DFT results

Calculations on substitutional tellurium on the arsenic site (TeAs) (site 3 of 3) in Ga7P2As5 [I-4m2] (1 in every 10 substituted) with r2SCAN (remark: doubtful) yield a substitution energy of 1.5 eV.